DFT results

dolomite-type CaSn(BO₃)₂(101̄4) surface, outermost layer O, subsurface O and B
functional: r²SCAN
displacement of surface oxygen atoms away from the middle of the slab: -0.23 Å

TaNb2Cr2Mo (Cmmm)
functional: TM
mean atomic volume: 15.3 Å^3/atom

2H delafossite silver cobalt oxide
functional: r2SCAN+U
electron Fröhlich coupling constant: 0.359
conduction-band polaron binding energy: 18 meV
polaron-renormalized electron effective mass: 0.73 m_0
hole Fröhlich coupling constant: 0.879
E_bind of the hole polaron: 45 meV
polaron effective mass mp* (holes): 3.8 m_0

Y6InAs2Se3 (C2/m)
functional: r2SCAN+rVV10
optical absorption per unit volume of a small spherical particle in water between 400 and 700 nm: 18 μm²/μm³
optical absorption per unit volume of a small spherical particle in water between 700 and 1350 nm: 11 μm²/μm³

Mg₂Ti₃Pd₁₇Au₆ (No. 123)
functional: r²SCAN
mean atomic volume: 15.5 Å^3/atom

Y₇ScO₁₂ (No. 15)
functional: r²SCAN
mass-specific heat capacity at 300 K: 0.472 kJ/(kg K)

Pd₂SO (No. 69)
functional: r²SCAN
calculated VBM–CBM gap: 0.00 eV

V₂Si (No. 140)
functional: r²SCAN
N(E) within ~0.2 eV of EF: 1.017 states/eV per atom